Calculated properties

AgAuZnGeSe4 in I-4; MS0 (remark: doubtful: the cell and its end members may not have kept one structure); ΔH_mix relative to Ag2ZnGeSe4 (I-4) and Au2ZnGeSe4 (I-4) 0.216 meV atom⁻¹